Simulation summary

1. YMgScS₄ in Imma, #74, at a temperature of 600 K: r2SCAN percentage ratio of third-order to harmonic forces under classical thermal sampling 27, % of heat-carrying phonon scattering from 4ph processes 11, wave-like tunneling share of κL in percent 9
2. melilite-type Ba₂ZnGe₂OS₆, at a temperature of 300 K: r2SCAN percentage ratio of third-order to harmonic forces under classical thermal sampling 18, % of heat-carrying phonon scattering from 4ph processes 9, wave-like tunneling share of κL in percent 7
3. Na₂Se₂ in P6₃/mmc, #194, at a temperature of 300 K: r2SCAN+rVV10 percentage ratio of third-order to harmonic forces under classical thermal sampling 28, % of heat-carrying phonon scattering from 4ph processes 13, wave-like tunneling share of κL in percent 9
4. BaP₃ in C2/m, #12, at a temperature of 600 K: r2SCAN+rVV10 percentage ratio of third-order to harmonic forces under classical thermal sampling 25, % of heat-carrying phonon scattering from 4ph processes 9, wave-like tunneling share of κL in percent 8
5. Mg₂GeSe₄ in I4̄2m, #121, at a temperature of 300 K: r2SCAN+rVV10 percentage ratio of third-order to harmonic forces under classical thermal sampling 19, % of heat-carrying phonon scattering from 4ph processes 10, wave-like tunneling share of κL in percent 2
6. RbCdCl₃ in Pnma, #62, at a temperature of 300 K: r2SCAN+rVV10 percentage ratio of third-order to harmonic forces under classical thermal sampling 28, % of heat-carrying phonon scattering from 4ph processes 10, wave-like tunneling share of κL in percent 21
7. spinel ZnCr₂O₄, at a temperature of 300 K: r2SCAN+U percentage ratio of third-order to harmonic forces under classical thermal sampling 15, % of heat-carrying phonon scattering from 4ph processes 5, wave-like tunneling share of κL in percent 1
8. Cr(BF₄)₂ in C2/c, #15, at a temperature of 300 K: r2SCAN+U percentage ratio of third-order to harmonic forces under classical thermal sampling 14
9. Bi₂ScInO₆ in R3, #146, at a temperature of 300 K: r2SCAN percentage ratio of third-order to harmonic forces under classical thermal sampling 16, % of heat-carrying phonon scattering from 4ph processes 14, wave-like tunneling share of κL in percent 15
10. RbZn₂(BO₃)Cl₂ in R32, #155, at a temperature of 300 K: r2SCAN percentage ratio of third-order to harmonic forces under classical thermal sampling 18
11. PbVO₃ in P4mm, #99, at a temperature of 600 K: r2SCAN+U percentage ratio of third-order to harmonic forces under classical thermal sampling 23, % of heat-carrying phonon scattering from 4ph processes 16, wave-like tunneling share of κL in percent 6
12. Sm₂SiO₄Te in Pbcm, #57, at a temperature of 300 K: r2SCAN percentage ratio of third-order to harmonic forces under classical thermal sampling 14, % of heat-carrying phonon scattering from 4ph processes 10, wave-like tunneling share of κL in percent 9
13. KHoW₂O₈ in C2/c, #15, at a temperature of 600 K: r2SCAN percentage ratio of third-order to harmonic forces under classical thermal sampling 20, % of heat-carrying phonon scattering from 4ph processes 18, wave-like tunneling share of κL in percent 32
14. La₂Br₅ in P2₁/m, #11, at a temperature of 300 K: r2SCAN+rVV10 percentage ratio of third-order to harmonic forces under classical thermal sampling 20, % of heat-carrying phonon scattering from 4ph processes 8, wave-like tunneling share of κL in percent 9
15. Hf₃Si₂ in P4/mbm, #127, at a temperature of 600 K: r2SCAN percentage ratio of third-order to harmonic forces under classical thermal sampling 17, % of heat-carrying phonon scattering from 4ph processes 22, wave-like tunneling share of κL in percent 1
16. Ba5V3O12F in P63/m, at 300 K: r2SCAN percentage ratio of third-order to harmonic forces under classical thermal sampling 16, % of heat-carrying phonon scattering from 4ph processes 16, wave-like tunneling share of κL in percent 30
17. CaMg₂CrN₄ in Pmn2₁, #31, at a temperature of 600 K: r2SCAN percentage ratio of third-order to harmonic forces under classical thermal sampling 21, % of heat-carrying phonon scattering from 4ph processes 8, wave-like tunneling share of κL in percent 11
18. Cu₂MoSe₄ in I4̄2m, #121, at a temperature of 300 K: r2SCAN+rVV10 percentage ratio of third-order to harmonic forces under classical thermal sampling 18, % of heat-carrying phonon scattering from 4ph processes 11, wave-like tunneling share of κL in percent 2
19. Ba₂Sr(BO₃)₂ in R3̄m, #166, at a temperature of 300 K: r2SCAN percentage ratio of third-order to harmonic forces under classical thermal sampling 14, % of heat-carrying phonon scattering from 4ph processes 21, wave-like tunneling share of κL in percent 19
20. MgIn2(BO3)2 in P-1, at 600 K: r2SCAN percentage ratio of third-order to harmonic forces under classical thermal sampling 20, % of heat-carrying phonon scattering from 4ph processes 16, wave-like tunneling share of κL in percent 20
21. ZnSiTeO₆ in P3̄1c, #163, at a temperature of 300 K: r2SCAN percentage ratio of third-order to harmonic forces under classical thermal sampling 11, % of heat-carrying phonon scattering from 4ph processes 12, wave-like tunneling share of κL in percent 3
22. orthorhombic Cu₂CdGeS₄, at a temperature of 300 K: r2SCAN percentage ratio of third-order to harmonic forces under classical thermal sampling 22, % of heat-carrying phonon scattering from 4ph processes 16, wave-like tunneling share of κL in percent 3
23. IrP₃O₉ in P1̄, #2, at a temperature of 300 K: r2SCAN percentage ratio of third-order to harmonic forces under classical thermal sampling 13, % of heat-carrying phonon scattering from 4ph processes 29, wave-like tunneling share of κL in percent 5
24. CoAsS in P2₁3, #198, at a temperature of 300 K: r2SCAN percentage ratio of third-order to harmonic forces under classical thermal sampling 11, % of heat-carrying phonon scattering from 4ph processes 3, wave-like tunneling share of κL in percent 0.00
25. ZrFeRhAl in F-43m, at 300 K: r2SCAN percentage ratio of third-order to harmonic forces under classical thermal sampling 11, % of heat-carrying phonon scattering from 4ph processes 4, wave-like tunneling share of κL in percent 0.00
26. Ba₂(BO₃)Br in P3̄m1, #164, at a temperature of 300 K: r2SCAN percentage ratio of third-order to harmonic forces under classical thermal sampling 15, % of heat-carrying phonon scattering from 4ph processes 10, wave-like tunneling share of κL in percent 8
27. Rb2PtTe2 in Immm, at 300 K: r2SCAN+rVV10 percentage ratio of third-order to harmonic forces under classical thermal sampling 22, % of heat-carrying phonon scattering from 4ph processes 13, wave-like tunneling share of κL in percent 3
28. YBi(PO4)2 in I-4m2, at 600 K: r2SCAN percentage ratio of third-order to harmonic forces under classical thermal sampling 18, % of heat-carrying phonon scattering from 4ph processes 13, wave-like tunneling share of κL in percent 12
29. LiCeO2 in P21/c, at 300 K: r2SCAN+U percentage ratio of third-order to harmonic forces under classical thermal sampling 15, % of heat-carrying phonon scattering from 4ph processes 10, wave-like tunneling share of κL in percent 21
30. Ba3Ga3NbSi2O14 in P321, at 600 K: r2SCAN percentage ratio of third-order to harmonic forces under classical thermal sampling 22, % of heat-carrying phonon scattering from 4ph processes 16, wave-like tunneling share of κL in percent 35
31. SnF₄ in I4₁/a, #88, at a temperature of 300 K: r2SCAN percentage ratio of third-order to harmonic forces under classical thermal sampling 15, % of heat-carrying phonon scattering from 4ph processes 6, wave-like tunneling share of κL in percent 9
32. CdIn₄Sb₄Se in R3m, #160, at a temperature of 300 K: r2SCAN+rVV10 percentage ratio of third-order to harmonic forces under classical thermal sampling 20, % of heat-carrying phonon scattering from 4ph processes 23, wave-like tunneling share of κL in percent 2